Computed values

r2SCAN+rVV10 gives RbNaY2Cl8 (space group P2/m) an energy separation between the two highest valence bands of 0.00 eV.
r2SCAN+rVV10 gives silicon(IV) selenide (SiSe2) (space group I4/mcm) an energy separation between the two highest valence bands of 1.55 eV.
r2SCAN+rVV10 predicts that NbIBr3 (space group Immm) has an energy separation between the two highest valence bands of 0.00 eV.
r2SCAN+rVV10 predicts that Ag3I2Cl (space group P3m1) has an energy separation between the two highest valence bands of 0.00 eV.
r2SCAN+rVV10 gives C4H8N2O3 (space group P21) an energy separation between the two highest valence bands of 0.00 eV.
r²SCAN predicts that La7Ta3W4O30 (space group P-1) has an energy separation between the two highest valence bands of 0.00 eV.
r2SCAN+rVV10 gives Sr4BiSbO (space group Cmcm) an energy separation between the two highest valence bands of 0.00 eV.
r²SCAN gives Ba2UOsO8 (space group P-1) an energy separation between the two highest valence bands of 1.24 eV.
r2SCAN+rVV10 gives Ba2LaGaSe5 (space group P-1) an energy separation between the two highest valence bands of 0.09 eV.
r2SCAN+rVV10 predicts that Pb4GeTe5 (space group I4) has an energy separation between the two highest valence bands of 0.11 eV.
r2SCAN+rVV10 predicts that Cs3PmDy2Te6 (space group C2/m) has an energy separation between the two highest valence bands of 0.00 eV.
r²SCAN predicts that Ba2Mg2B2TeO10 (space group Cmce) has an energy separation between the two highest valence bands of 0.00 eV.
r2SCAN+rVV10 predicts that C18H16N2PtS2 (space group Cc) has an energy separation between the two highest valence bands of 0.00 eV.
r2SCAN+rVV10 gives C2H4N8O2Rb2 (space group P2_1/c) an energy separation between the two highest valence bands of 0.00 eV.
r2SCAN+rVV10 gives Tl2SmErS4 (space group P2/m) an energy separation between the two highest valence bands of 0.78 eV.
r²SCAN predicts that Li2ZnSnS4 (space group Pc) has an energy separation between the two highest valence bands of 0.01 eV.
r²SCAN gives BaSrPdO3 (space group Imm2) an energy separation between the two highest valence bands of 0.08 eV.
r²SCAN predicts that KBiHgF6 (space group P-31c) has an energy separation between the two highest valence bands of 0.00 eV.
r²SCAN predicts that CaZr(AsO4)2 (space group I-4m2) has an energy separation between the two highest valence bands of 0.06 eV.
r²SCAN predicts that LiNbO3-type magnesium titanium trioxide (space group R3c) has an energy separation between the two highest valence bands of 0.00 eV.
r²SCAN predicts that Ra2LuPaO6 (space group Fm-3m) has an energy separation between the two highest valence bands of 0.00 eV.
r²SCAN predicts that BaPo(BO3)2 (space group R-3) has an energy separation between the two highest valence bands of 0.78 eV.
r²SCAN predicts that LaPS (space group Pnma) has an energy separation between the two highest valence bands of 0.00 eV.
r²SCAN gives Li7N2At (space group R3m) an energy separation between the two highest valence bands of 0.00 eV.
r2SCAN+rVV10 predicts that CsTl2LaBr6 (space group R3) has an energy separation between the two highest valence bands of 0.50 eV.
r²SCAN predicts that La2Cd2AsPO2 (space group P4mm) has an energy separation between the two highest valence bands of 0.00 eV.
r2SCAN+rVV10 predicts that KInSbH (space group R3m) has an energy separation between the two highest valence bands of 0.00 eV.
r²SCAN predicts that Y2Ti3O9 (space group Pnma) has an energy separation between the two highest valence bands of 0.00 eV.
r2SCAN+rVV10 predicts that Ba3GeTe4 (space group Pmn2_1) has an energy separation between the two highest valence bands of 0.00 eV.
r2SCAN+rVV10 predicts that C14H16Cl2PtS2 (space group P-1) has an energy separation between the two highest valence bands of 0.39 eV.
r²SCAN predicts that Pb2P2O7 (space group P-1) has an energy separation between the two highest valence bands of 0.01 eV.
r²SCAN gives Ca3Ag2F8 (space group P2/m) an energy separation between the two highest valence bands of 0.17 eV.